Calculated properties

With r2SCAN, we obtain for Cu$_{3}$Pd$_{6}$Cr (space group No. 11) a magnetization M of 0.00 Bohr magnetons per atom.
With r2SCAN with spin–orbit coupling, we obtain for conduction-band electrons in skutterudite iridium triphosphide (remark: The undoped crystal's own electrons and holes change the coefficient by 10 μV/K or more up to 10¹⁹ per cm³ at 600 K and up to 10²⁰ at 900 K, and the second set's often at heavier doping and lower temperature too. Those values, of which some even have their sign reversed, hang on the gap, and on giving electrons and holes the same relaxation time. r2SCAN usually makes a gap too narrow. HSE06 gives these bands a gap of 0.78 eV) a thermopower S with 1e+18 carriers/cm³ at room temperature of -643 μV/K, a thermopower S with 1e+19 carriers/cm³ at room temperature of -447 μV/K, a thermopower S with 1e+20 carriers/cm³ at room temperature of -253 μV/K and a thermopower S with 1e+21 carriers/cm³ at room temperature of -81 μV/K.
Calculations on W$_{2}$CuNdO$_{8}$ (space group No. 2) with r2SCAN yield a principal component of the electric field gradient at the copper site of -8.70 ×10²¹ V/m², an asymmetry parameter η of the Cu EFG tensor of 0.47, a magnitude of the Cu quadrupole coupling constant of 46.3 MHz, a highest nuclear quadrupole resonance frequency of copper of 24.0 MHz, a principal component of the electric field gradient at the tungsten site of 21.0 ×10²¹ V/m² and an asymmetry parameter η of the W EFG tensor of 0.91.
Calculations on rhombohedral double perovskite lanthanum nickel manganite with r2SCAN+U yield a minimum Mn–O interatomic distance of 1.90 angstrom, a minimum Ni–O interatomic distance of 2.03 angstrom and a minimum La–O interatomic distance of 2.43 angstrom.
Calculations on V$_{6}$O$_{5}$F$_{19}$ (space group No. 8) with r2SCAN+U+rVV10 shifted to the HSE06 gap yield an index of refraction at 589 nm for light polarized 38° from the c-axis of 1.84, a refractive index n along [010] at λ = 589 nm of 1.90 and a n (λ = 589 nm, E at 37° to a) of 1.93.
Calculations on a random mixed crystal of LuCo$_{0.25}$V$_{0.75}$O$_{3}$ (space group No. 62) with r2SCAN+U yield a formation enthalpy of -3.11 eV per atom.
With r2SCAN, we obtain for AlGa$_{2}$Au$_{3}$ (space group No. 59) an average Bader charge of Au of -1.04 e, an average Bader charge of Ga of 0.63 e and an average Bader charge of Al of 1.87 e.
With r2SCAN, we obtain for PtRuCaGe$_{2}$ (space group No. 119) a R at λ = 450 nm of 40 %, a R at λ = 550 nm of 43 %, a R at λ = 633 nm of 49 % and a R at λ = 650 nm of 49 %.